formula & space group & system & method & result \\
\hline
N1 Nb1 Ti1 & No. 129 & - & PBEsol+DMFT & Sommerfeld coefficient γ 3.138 mJ/(mol K²) \\
D022 NbGa$_3$ & - & uniaxial strain ε = +0.8% along [001] & PBEsol+DMFT & Sommerfeld coefficient γ 1.856 mJ/(mol K²) \\
Bi1 C1 Ti2 & No. 59 & - & r2SCAN+rVV10 & E_above_hull 0.0 meV/atom; energy of cohesion 5.71 eV/atom; DOS at the Fermi level 0.36 per eV per atom; bare linear specific-heat coefficient γ$_b$ 3.36 mJ/(mol K²); mass density 7.47 g cm⁻³; spin-orbit-corrected formation energy per atom -0.678 eV/atom \\
In2 Pt3 Sr1 & No. 191 & - & r²SCAN & E_above_hull 24 meV/atom; energy of cohesion 4.70 eV/atom; DOS at the Fermi level 0.27 per eV per atom; bare linear specific-heat coefficient γ$_b$ 3.84 mJ/(mol K²); mass density 11.93 g cm⁻³; spin-orbit-corrected formation energy per atom -0.727 eV/atom \\